Crystal & Symmetry & Functional & Result \\
\hline
SnZnCu2S2Te2 & Fmm2, orthorhombic & DFT-LDA & cell volume V 735.0 Å³; number of formula units Z 4 \\
MoNa3O4 & Pmn21, orthorhombic & r²SCAN+U & unit cell volume 247.4 Å³; number of atoms in the cell 16 \\
AlGaTe3 & Pmm2 & DFT (PBEsol) & unit cell volume 309.1 Å³; number of formula units Z 2; volume per atom 30.91 Å³ \\
marcasite-type OsP2 & Pnnm, orthorhombic & HSE06 hybrid DFT & volume of the conventional unit cell (Z = 2) 87.18 Å³; volume per atom 14.53 Å³ \\
lacunar spinel V4GaSe8 & F-43m, cubic & r²SCAN+D4 & volume of the unit cell 1047 Å³; number of atoms in the cell 52 \\
Cs3Bi7Se12 & Cm & r2SCAN meta-GGA & unit cell volume 1490 Å³; number of formula units Z 2; volume per atom 33.86 Å³ \\
GeSi5 & C2/m, monoclinic & GFN1-xTB (tight binding) & unit-cell volume (24 atoms) 536.4 Å³ \\
Zn3MgO4 & I-42m, tetragonal & DFT (PBEsol) & cell volume 188.7 Å³; number of formula units Z 2 \\
Ga2Al3P3Bi2 & Imm2 & DFT (PBEsol) & volume of the conventional unit cell (20 atoms) 484.6 Å³ \\
GaRhCaBa & R3m, rhombohedral & r²SCAN+rVV10 & unit-cell volume (hexagonal axes, Z = 3) 384.0 Å³ \\
Al15Mn2C8 & P2/c, monoclinic & r2SCAN meta-GGA & conventional cell volume 626.0 Å³; number of atoms in the cell 50 \\
Ni3PtSi4 & R3, rhombohedral & DFT (PBE) & unit cell volume (hexagonal axes, Z = 3) 299.4 Å³ \\
RuCr2 & Fd-3m, cubic & r2SCAN meta-GGA & unit-cell volume 289.9 Å³; number of atoms in the cell 24; volume per atom 12.08 Å³ \\
FeAg2IO6 & R-3, rhombohedral & r²SCAN+rVV10 & volume of the unit cell (hexagonal axes, Z = 3) 341.4 Å³ \\
AlGaBAs3 & P3m1, trigonal & DFT (PBEsol) & cell volume V 118.2 Å³; number of atoms in the cell 6 \\
Bi4SeTe5 & C2/m, monoclinic & DFT (PBEsol) & volume of the conventional unit cell 681.2 Å³; number of formula units Z 2 \\
MgGeP2 & Pna21, orthorhombic & DFT (PBEsol) & unit cell volume 352.0 Å³; number of formula units Z 4 \\
Ti2ZrHfO8 & Pm, monoclinic & PET-OMat-S (machine-learned potential) & unit cell volume 228.5 Å³; number of atoms in the cell 12; volume per atom 19.04 Å³ \\
PbZrHf & P4/nmm, tetragonal & MACE-MPA-0 (machine-learned potential) & volume of the conventional unit cell (Z = 2) 143.3 Å³ \\
MgNbGe & P4/nmm & r2SCAN meta-GGA & conventional cell volume 112.0 Å³; number of atoms in the cell 6 \\
Ga5Zn6Ca3 & Immm, orthorhombic & r2SCAN meta-GGA & cell volume (Z = 2) 515.8 Å³ \\
α-BeCl2 & Ibam & PET-OMATPES (a learned potential that was trained on r²SCAN), at its own relaxed structure and not DFT's & volume of the unit cell (12 atoms) 283.1 Å³; volume per atom 23.59 Å³ \\
SnWTa2Te8 & P3m1, trigonal & DFT-LDA & unit cell volume (Z = 1) 310.9 Å³; volume per atom 25.91 Å³ \\
Pb5CdSe6 & C2/m, monoclinic & DFT (PBEsol) & volume of the unit cell (24 atoms) 657.7 Å³; volume per atom 27.40 Å³ \\